Computed values

ZrCrIr6 (space group P4/mmm) by MS0 => net magnetization 0.16 Bohr magnetons per atom
La2Co4Ge3P (space group P4mm) by r²SCAN => net magnetization 0.34 Bohr magnetons per atom
PtSnS (space group P213) by HSE06 => net magnetization 0.00 Bohr magnetons per atom
BaV2F12 (space group Fd-3) by r2SCAN0 => net magnetization 0.00 Bohr magnetons per atom
Ba3NbF10 (space group Cmcm) by r²SCAN => net magnetization 0.07 Bohr magnetons per atom
Sr3CaCuCo3O12 (space group Pm) by r2SCAN+U => net magnetization 0.39 Bohr magnetons per atom
CsTl4Sb2 (space group R-3m) by r2SCAN+rVV10 => net magnetization 0.00 Bohr magnetons per atom
CoAl2TeO8 (space group Cmmm) by r2SCAN+U => net magnetization 0.00 Bohr magnetons per atom
NbCrSi(10-10) surface (space group P-62m), film thickness 5.7 Å by HSEsol => net magnetization 0.54 Bohr magnetons per atom
CoOsF6 (space group R-3) by r2SCAN+rVV10 => net magnetization 0.62 Bohr magnetons per atom
Li3FeN2 (space group Ibam) by r²SCAN => net magnetization 0.00 Bohr magnetons per atom
TlSc4S3 (space group P63/mmc) by r²SCAN => net magnetization 0.00 Bohr magnetons per atom
Fr2LiCeBr6 (space group Fm-3m) by r2SCAN+U => net magnetization 0.10 Bohr magnetons per atom
Sr2NiSbO6 (space group I4/m) by r²SCAN => net magnetization 0.10 Bohr magnetons per atom
V12GaSi3 (space group Pmmm) by r²SCAN => net magnetization 0.24 Bohr magnetons per atom
CrNi2Te4 (space group C2/m) by HSE06 (remark: doubtful) => net magnetization 0.15 Bohr magnetons per atom
PdNi2(10-10) surface (space group P-3m1), film thickness 4.5 Å by HSE06 => net magnetization 0.79 Bohr magnetons per atom
MnFeNi10 (space group C2/m) by HSE06 => net magnetization 1.28 Bohr magnetons per atom
BiCu6O8Br (space group Fm-3m) by r2SCAN+U => net magnetization 0.00 Bohr magnetons per atom
Sr2LuFeO6 (space group Fm-3m), (001) in-plane biaxial strain of +1% by r²SCAN (remark: not the ground state) => net magnetization 0.30 Bohr magnetons per atom
Y3FeGe3 (space group C2/m) by r²SCAN => net magnetization 0.00 Bohr magnetons per atom
ScZrSn (space group P4/nmm) by r²SCAN => net magnetization 0.00 Bohr magnetons per atom
Sr3Ag4Al4 (space group Immm) by r²SCAN => net magnetization 0.00 Bohr magnetons per atom
NaYbSiO4 (space group Pnma) by r²SCAN => net magnetization 0.14 Bohr magnetons per atom
Na2NiVS4 (space group P-1) by r²SCAN => net magnetization 0.00 Bohr magnetons per atom
CaEu2MoO6 (space group P21/c) by r²SCAN => net magnetization 1.40 Bohr magnetons per atom
Bi2OSe2 (space group P4/nmm) by r2SCAN+rVV10 => net magnetization 0.00 Bohr magnetons per atom
YCrCoSi2 (space group P4/nmm) by r²SCAN => net magnetization 0.00 Bohr magnetons per atom
CdCoOS, (100) film, about 11 Å thick (on the ordered crystal's own axes) by HSE06 => net magnetization 0.55 Bohr magnetons per atom
MnZr2TaO8 (space group C2/m) by r2SCAN+U => net magnetization 0.33 Bohr magnetons per atom
K3Ba2N (space group P-3m1) by r²SCAN => net magnetization 0.00 Bohr magnetons per atom
Ba11Bi10 (space group I4/mmm) by r2SCAN+rVV10 => net magnetization 0.07 Bohr magnetons per atom